Simulation summary

Task: estimate the r2SCAN meta-GGA result for Ta6Mg3O11 in P-3m1 (temperature: 600 K).
Answer: κ_L along a 8.1 W/mK, b-direction phonon thermal conductivity k_ph 8.1 W/mK and lattice thermal conductivity κ_l in the c direction 6.2 W/mK

Task: estimate the HSE06 hybrid DFT result for Mo3N2 in R-3c.
Answer: theoretical energy gap 0.0 eV